When orthorhombic intermetallic Sr<sub>5</sub>Ag<sub>3</sub> in Fmmm, no. 69 is calculated with r²SCAN+D3(BJ), the density of states within about 0.4 eV of the Fermi level is 0.671 states/eV per atom.

We ran r²SCAN+SOC on In2BSb3 in I-4m2 and found that its density of states within about 0.4 eV of the Fermi level is 0.126 states/eV per atom.